Simulation summary

LaNiIn2 (Cmcm)
functional: DFT (r2SCAN)
unit cell volume (16 atoms): 363.2 Å³

LuZrZn6 (P-6m2)
functional: MACE-MPA-0 (machine-learned potential)
cell volume V (8 atoms): 137.9 Å³
volume per atom: 17.24 Å³

Rb2Cd2SbBi (P4mm)
functional: PET-OMat-S (machine-learned potential)
conventional cell volume: 220.9 Å³
number of formula units Z: 1

AgBi5Te8 (C2/m)
functional: r2SCAN+rVV10
volume of the conventional unit cell (Z = 2): 947.8 Å³